Simulation summary

formula  case  functional  maximum PF/τ at 600 K [×10¹⁰ W/(m K² s)]  maximum PF/τ at 900 K [×10¹⁰ W/(m K² s)]
n = 2 Ruddlesden–Popper Ti₂Sr₃O₇  holes  HSE06 + spin-orbit coupling  32  47